Simulation summary

monoclinic Y<sub>2</sub>GeSiO<sub>7</sub> in Cm was studied in MACE-MPA-0+D3(BJ) (machine-learned potential), where its cell volume V (Z = 2) equals 302.1 Å³ and its volume per atom equals 13.73 Å³.
Within r2SCAN, orthorhombic yttrium zinc germanide (Y<sub>2</sub>Zn<sub>3</sub>Ge<sub>4</sub>) in Cmce is found to have a cell volume V of 673.2 Å³ and a number of atoms in the cell of 36.
Within r2SCAN, CdIn2S4 in I4/m is found to have a cell volume V (Z = 2) of 365.9 Å³.
Within PBE, rhombohedral indium gallium oxide (InGaO<sub>3</sub>) in R3c is found to have a cell volume V (hexagonal axes, Z = 6) of 344.2 Å³.
monoclinic TlSbO<sub>4</sub> in P2<sub>1</sub>/c was studied in r2SCAN, where its cell volume V equals 155.4 Å³ and its number of atoms in the cell equals 12.
Within r2SCAN+rVV10, tetragonal Al<sub>2</sub>Ir<sub>2</sub>FeMnTi<sub>2</sub> in P-4m2 (remark: doubtful) is found to have a cell volume V (Z = 1) of 110.4 Å³.
tetragonal ZrPd<sub>5</sub>Ga<sub>2</sub> intermetallic in I4/mmm was studied in r2SCAN, where its cell volume V (16 atoms) equals 243.4 Å³.
monoclinic LaPdCuSn<sub>2</sub> intermetallic in P2<sub>1</sub>/m was studied in PBEsol, where its cell volume V equals 215.1 Å³ and its number of formula units Z equals 2.
Within r2SCAN+D4, ThS2 in P-3m1 is found to have a cell volume V (3 atoms) of 90.66 Å³.
Within LDA, monoclinic Ti<sub>3</sub>Ge<sub>5</sub>As in C2 is found to have a cell volume V of 273.7 Å³, a number of atoms in the cell of 18 and a volume per atom of 15.21 Å³.
orthorhombic strontium scandium copper sulfide (SrScCuS<sub>3</sub>) in Cmcm was studied in AM05, where its cell volume V equals 469.6 Å³ and its number of formula units Z equals 4.
monoclinic hafnium titanium nitride (Hf<sub>2</sub>TiN<sub>2</sub>) in C2/m was studied in r2SCAN, where its cell volume V equals 260.5 Å³ and its number of atoms in the cell equals 20.
orthorhombic TaNb<sub>2</sub>W<sub>2</sub>Mo intermetallic in Cmmm was studied in MACE-MPA-0 (machine-learned potential), where its cell volume V equals 203.2 Å³, its number of atoms in the cell equals 12 and its volume per atom equals 16.93 Å³.
YPd4In in F-43m was studied in r2SCAN, where its cell volume V equals 430.3 Å³ and its number of formula units Z equals 4.
Ga3AlP2As2 in Fmm2 was studied in r2SCAN, where its cell volume V (32 atoms) equals 688.7 Å³ and its volume per atom equals 21.52 Å³.
Within r2SCAN, orthorhombic BaCa<sub>2</sub>C<sub>2</sub>O<sub>6</sub>F<sub>2</sub> in Cmcm is found to have a cell volume V of 687.4 Å³ and a number of atoms in the cell of 52.